DFT results

- FrSr₂Ta₃O₁₀ (P4/mmm): r²SCAN electron effective mass m* 0.45 m0
- Cs2TcF6 (P-3m1), at 300 K: r²SCAN intragrain lattice thermal conductivity along a for a grain size of 100 nm 1.0 W/(m·K), lattice thermal conductivity along the b axis within a single 100 nm grain 1.0 W/(m·K), intragrain lattice thermal conductivity along c for a grain size of 100 nm 0.74 W/(m·K)
- C₁₆H₂₆Cl₂N₄O₄Pt (P-1): r2SCAN+rVV10 energy separation between the two highest valence bands 0.14 eV
- AuSnBi (P3m1): v2-sregTM DOS within ~0.2 eV of EF 0.461 states/eV per atom, Fermi velocity averaged over the Fermi surface 10.77 10⁵ m/s
- SmPS (Pnma): r²SCAN bulk elastic modulus 83 GPa
- Mn2Pt3 (I4/mmm): optB88-vdW (remark: not the ground state; doubtful: it includes the strain energy of another functional's geometry) heat of formation -0.31 eV per atom
- Nb2PdPt (Cmmm): r²SCAN (remark: metallic, and in good metals electrons carry most of the heat) K/μ 2.28, compressional wave velocity 5.36 km/s, vt 2.82 km/s, mean sound velocity vm 3.15 km/s, Debye characteristic temperature 371 K, lower limit of lattice thermal conductivity 0.96 W/(m·K)
- Mg₆GeO₈ (Fm-3m), Cl substituting for O (ClO), 24e site (0.23, 0, 0): HSE (remark: further charges may be stable) (1−/1+) defect level above the top of the valence band 5.10 eV, (1−/1+) defect level below the bottom of the conduction band 1.08 eV
- C₂₈H₃₄N₈O₄Se₂ (P-1): r2SCAN+rVV10 formation energy relative to the convex hull 168 meV/atom, cohesive energy 4.78 eV per atom, ρ 1.73 g/cm3
- LaAuO₃(100) (P2₁/m), 7.6-Å-thick slab: HSEsol E_vac − E_CBM 1.97 eV
- MgGeBr₄ (C2/m): r2SCAN + SOC spin splitting of the valence band 0.00 meV, linear spin-splitting coefficient for holes 0.00 eV Å, conduction-band spin splitting Δc 0.00 meV, conduction-band spin-splitting constant α 0.00 eV Å
- NaBH4 (Pnma): r²SCAN heat of formation -0.38 eV per atom; vs measured: NaBH4 (cubic, Fm-3m): formation enthalpy = -192 kJ/mol, or -0.332 eV/atom
- NaCa₃Nb₄O₁₂ (Pm): r²SCAN magnetic moment 0.00 μ_B/atom
- Sn₂GeS₂Se₄ (C2/m), ultrathin sheet, N = 2 layers: PET-OMat-S+D3(BJ) (machine-learned potential) cleavage energy 0.38 J/m2
- CaLa2In2 (P4/mbm): r²SCAN ⟨q_Bader⟩(Ca) 1.16 e, ⟨q_Bader⟩(La) 1.20 e, ⟨q_Bader⟩(In) -1.74 e
- ZrSe₂ (zirconium diselenide) (R-3m), ultrathin sheet, 1 layer thick: HSE06+D3 cleavage energy 0.22 J/m2
- Zn₂ZrO₄ (Pbcn): r²SCAN magnetic moment 0.00 μ_B/atom
- monoclinic Pt₃Si: r2SCAN + SOC (remark: The undoped crystal's own electrons and holes change the coefficient by 10 μV/K or more up to 10²¹ per cm³ at 300 K, up to 10²¹ at 600 K and up to 10²¹ at 900 K, and the second set's often at heavier doping and lower temperature too. Those values hang on the overlap, and on giving electrons and holes the same relaxation time) intrinsic conductivity per unit relaxation time (σ/τ) along the best-conducting principal axis at room temperature 90 ×10¹⁸ per Ω m s, intrinsic conductivity per unit relaxation time (σ/τ) along the best-conducting principal axis at T = 600 K 99 ×10¹⁸ per Ω m s, intrinsic conductivity per unit relaxation time (σ/τ) along the best-conducting principal axis at T = 900 K 110 ×10¹⁸ per Ω m s, intrinsic conductivity per relaxation time σ/τ at room temperature along the second most conductive axis 62 ×10¹⁸ per Ω m s, intrinsic conductivity per relaxation time σ/τ at 600 K along the second most conductive axis 71 ×10¹⁸ per Ω m s, intrinsic conductivity per relaxation time σ/τ at 900 K along the second most conductive axis 84 ×10¹⁸ per Ω m s
- Al₄P₂AsSb (Pmm2), at 1 GPa: PBE0-1/3 theoretical lowest direct bandgap 2.447 eV
- amorphous Sn65Zn25Ga10 oxide: r2SCAN+rVV10 (remark: a learned potential made the glass) mass density 6.32 g/cm3
- Nb₄Mo₂Sn₃C₃ (C2/c): r²SCAN plasma frequency 3.82 eV, Fermi velocity vF (rms) 3.90 ×10⁵ m/s, figure of merit ρ0λ 14.7 ×10⁻¹⁶ Ω m², minimum plasma energy ħω_p 2.74 eV, largest principal plasma frequency 4.30 eV, ρ0λ along the best axis 12.0 ×10⁻¹⁶ Ω m²
- ZnIn2 (Fm-3m): OFR2 V/N 22.7 Å³/atom
- Rb₂CaCeO₄ (P2/m): r²SCAN number of electrons in occupied 2p states per O atom 5.0, occupied O 2p band center relative to the valence band maximum -1.20 eV
- MgRuNbO₆ (P4₂nm): r²SCAN K/μ 2.16, compressional wave velocity 7.62 km/s, vt 4.08 km/s, mean sound velocity vm 4.56 km/s, Debye characteristic temperature 609 K, lower limit of lattice thermal conductivity 1.8 W/(m·K)
- Sn3O4 (Pbam), (100) surface, 10.9 Å film: HSE surface ionization energy 5.67 eV
- NbN₂F₅ (Imm2): r²SCAN n (E ∥ a) 1.477, refractive index nb (E ∥ b) 1.431, nc 1.418
- rock-salt cerium monosulfide: r²SCAN DOS(EF) 0.85 per eV per atom
- BaMgO2 (P3121), at 600 K: r²SCAN lattice heat conductivity 2.3 W/(m·K), lattice thermal conductivity without isotope scattering 2.3 W/(m·K), phonon thermal conductivity κph in grains of size 100 nm 1.9 W/(m·K), lattice thermal diffusivity 1.0 mm²/s, constant-volume heat capacity 2.31 MJ/(m³ K), anharmonic phonon linewidth as a percentage of phonon frequency (weighted by heat capacity) 5.1
- MgAg₃Al₂ (P6₃/mmc): r²SCAN resistivity–mean free path product along the worst axis 11.7 ×10⁻¹⁶ Ω m²
- BiSe₂ (bismuth diselenide) (C2/m), F substituting for Se (FSe), Wyckoff 4i, x = 0.35, y = 0, z = 0.39, growth conditions giving the defect its lowest formation energy: r2SCAN+rVV10 with HSE06 band edges defect formation energy at mid-gap 0.77 eV
- LaS2 (Pnma), holes: HSE06 + SOC Seebeck coefficient at 600 K and a carrier concentration of 1e+18 cm⁻³ 660 μV/K, Seebeck coefficient at 600 K and a carrier concentration of 1e+19 cm⁻³ 461 μV/K, Seebeck coefficient at 600 K and a carrier concentration of 1e+20 cm⁻³ 264 μV/K, Seebeck coefficient at 600 K and a carrier concentration of 1e+21 cm⁻³ 80 μV/K
- KDyS₂ (R-3m), native S interstitial (Sᵢ), growth conditions giving the lowest defect formation energy: r2SCAN+rVV10 with HSE06 band edges defect formation energy at mid-gap 1.65 eV